Calculated properties

MnO6PdPt2 (No. 10) | r²SCAN+U | mass density 9.47 g/cm3 | energy relative to the most stable decomposition products 41 meV per atom